Formula; Symmetry; Method; Result
NbTi3C4; R-3m; MACE-MPA-0 (machine-learned potential); unit-cell volume (hexagonal axes, Z = 3) 251.5 Å³
Ca6Bi2S9; P-31m; r²SCAN+rVV10; "volume of the unit cell (17 atoms) 413.3 Å³; volume per atom 24.31 Å³"
Fe4NiRh; P4/mmm; r2SCAN; "volume of the unit cell (6 atoms) 73.32 Å³; volume per atom 12.22 Å³"
HfZrMoRh; P4mm; LDA; volume of the conventional unit cell (4 atoms) 67.81 Å³